Calculated properties

Cs2KCu3P2 (space group R-3m) by HSE06 -> calculated band gap 2.1 eV
LiPbVCl$_6$ (space group P312) by HSE06 -> calculated band gap 2.8 eV
HfZrPtSe$_3$STe$_2$ (space group Cm) by rVV10 -> calculated band gap 0.2 eV
Sc$_2$ZrAu$_6$ (space group C2/m) by r2SCAN -> calculated band gap 0.0 eV